{"compound": "GaHgLa", "space_group": "P6₃mc", "method": "r²SCAN", "volume of the conventional unit cell (6 atoms) [Å³]": 151.5}
{"compound": "AlLa₆Sb", "space_group": "P4/mmm", "method": "GGA-PBEsol", "volume of the conventional unit cell [Å³]": 234.8, "number of atoms in the cell": 8, "volume per atom [Å³]": 29.36}
{"compound": "Se₃TeW₂", "space_group": "P3m1", "method": "PBE+D3(BJ)", "volume of the conventional unit cell [Å³]": 124.9, "number of atoms in the cell": 6, "volume per atom [Å³]": 20.81}
{"compound": "Pt₅Ta", "space_group": "P6̄2m", "method": "r²SCAN", "volume of the conventional unit cell (6 atoms) [Å³]": 93.40, "volume per atom [Å³]": 15.57}
{"compound": "Cs₂Se₂Te", "space_group": "Cmc2₁", "method": "r²SCAN+rVV10", "volume of the conventional unit cell [Å³]": 769.4, "number of atoms in the cell": 20}
{"compound": "Se₄TaW", "space_group": "C2/m", "method": "PBE+D3(BJ)", "volume of the conventional unit cell (24 atoms) [Å³]": 491.7}
{"compound": "Sc3RhAl3Sn2", "space_group": "P-62m", "method": "r²SCAN", "volume of the conventional unit cell [Å³]": 175.0, "number of formula units Z": 1}
{"compound": "Ge₂SrZn₂", "space_group": "P3̄m1", "method": "r²SCAN", "volume of the conventional unit cell [Å³]": 113.4, "number of formula units Z": 1, "volume per atom [Å³]": 22.69}
{"compound": "AsGa₅P₄", "space_group": "Cm", "method": "GFN1-xTB (tight binding)", "volume of the conventional unit cell [Å³]": 455.9, "number of formula units Z": 2}
{"compound": "Co₂MgO₈V₂", "space_group": "C2/m", "method": "r²SCAN+U", "volume of the conventional unit cell [Å³]": 286.0, "number of atoms in the cell": 26}
{"compound": "α-P₄S₃", "method": "MACE-MPA-0 (a learned potential that was trained on PBE), at its own relaxed structure and not DFT's", "volume of the conventional unit cell (56 atoms) [Å³]": 1753}
{"compound": "CuAu-ordered AlGaAs2", "space_group": "P-4m2", "method": "GGA-PBE", "volume of the conventional unit cell (4 atoms) [Å³]": 94.61, "volume per atom [Å³]": 23.65}